DFT results

We ran DD-RSH-CAM on RbLiGa2S4 (space group I-4) and found that its calculated VBM–CBM gap is 4.33 eV.
When CaCuAgSn2 (space group I-4m2) is calculated with DFT-r2SCAN, the perceptual lightness L* is 71, the CIELAB a* is 1, the b* value is -8 and the colour coordinate C* (CIELAB) is 8.